crystal  functional  result
film of cubic CeO₂(110) on tetragonal HgCdTe₂(100) [zincblende (110)]  r2SCAN+rVV10 with HSE06 band edges  valence-band edge of CeO₂ above that of HgCdTe₂ -2.70 eV; conduction-band edge of CeO₂ above that of HgCdTe₂ 0.35 eV
film of orthorhombic BaSiN₂(010) on cubic BaF₂(110)  r2SCAN+rVV10 with HSE06 band edges  valence-band edge of BaSiN₂ above that of BaF₂ 5.83 eV; conduction-band edge of BaSiN₂ above that of BaF₂ 1.13 eV
film of hexagonal YCuO₂(112̄0) on hexagonal GaN(0001)A  r2SCAN+rVV10 with HSE06 band edges  valence-band edge of YCuO₂ above that of GaN 0.785 eV; conduction-band edge of YCuO₂ above that of GaN 1.51 eV
film of cubic Xe(111) on orthorhombic BaSiN₂(010)  r2SCAN+rVV10 with HSE06 band edges  valence-band edge of Xe above that of BaSiN₂ -5.58 eV; conduction-band edge of Xe above that of BaSiN₂ -2.75 eV